RbMnH3 in P63/mmc, hexagonal by r2SCAN => net magnetization 0.00 Bohr magnetons per atom
FeNi3Rh in P1 by r2SCAN => net magnetization 1.22 Bohr magnetons per atom